Computed values

1. Ba$_4$I$_6$O [P6$_3$mc]: r2SCAN+rVV10 rms displacement at 298 K (Ba, c) 0.132 Å, rms displacement at 298 K (Ba, perpendicular to c) 0.128 Å, rms displacement at 298 K (O, c) 0.126 Å, rms displacement at 298 K (O, perpendicular to c) 0.118 Å, rms displacement at 298 K (I, c) 0.151 Å, rms displacement at 298 K (I, perpendicular to c) 0.141 Å
2. CsGd$_2$Ag$_3$Te$_5$ (cesium gadolinium silver telluride) [Cmcm]: r2SCAN+rVV10 rms displacement at 298 K (Gd, a) 0.106 Å, rms displacement at 298 K (Gd, b) 0.117 Å, rms displacement at 298 K (Gd, c) 0.104 Å, rms displacement at 298 K (Te, a) 0.112 Å, rms displacement at 298 K (Te, b) 0.112 Å, rms displacement at 298 K (Te, c) 0.109 Å
3. Pd$_5$AgP (palladium silver phosphide) [P4/mmm]: DFT-r2SCAN rms displacement at 298 K (Pd, c) 0.079 Å, rms displacement at 298 K (Pd, perpendicular to c) 0.085 Å, rms displacement at 298 K (Ag, c) 0.079 Å, rms displacement at 298 K (Ag, perpendicular to c) 0.084 Å, rms displacement at 298 K (P, c) 0.083 Å, rms displacement at 298 K (P, perpendicular to c) 0.076 Å
4. Ba2La4CuPtO10 [Cmmm]: DFT-r2SCAN rms displacement at 298 K (Ba, a) 0.103 Å, rms displacement at 298 K (Ba, b) 0.098 Å, rms displacement at 298 K (Ba, c) 0.096 Å, rms displacement at 298 K (La, a) 0.066 Å, rms displacement at 298 K (La, b) 0.068 Å, rms displacement at 298 K (La, c) 0.075 Å
5. SrCa$_2$SnSe$_4$ (strontium calcium tin selenide) [P2/m]: r2SCAN+rVV10 rms displacement at 298 K (Sn, a) 0.122 Å, rms displacement at 298 K (Sn, b) 0.128 Å, rms displacement at 298 K (Sn, c) 0.136 Å, rms displacement at 298 K (Se, a) 0.100 Å, rms displacement at 298 K (Se, b) 0.099 Å, rms displacement at 298 K (Se, c) 0.102 Å
6. CuAlHfS4 [Imma]: DFT-r2SCAN rms displacement at 298 K (Hf, a) 0.096 Å, rms displacement at 298 K (Hf, b) 0.086 Å, rms displacement at 298 K (Hf, c) 0.096 Å, rms displacement at 298 K (S, a) 0.080 Å, rms displacement at 298 K (S, b) 0.084 Å, rms displacement at 298 K (S, c) 0.085 Å
7. RhSnSbO6 [P42nm]: DFT-r2SCAN rms displacement at 298 K (O, c) 0.060 Å, rms displacement at 298 K (O, perpendicular to c) 0.080 Å
8. AsKS$_5$Sn [Pbam]: r2SCAN+rVV10 rms displacement at 298 K (As, a) 0.148 Å, rms displacement at 298 K (As, b) 0.115 Å, rms displacement at 298 K (As, c) 0.153 Å, rms displacement at 298 K (S, a) 0.157 Å, rms displacement at 298 K (S, b) 0.136 Å, rms displacement at 298 K (S, c) 0.158 Å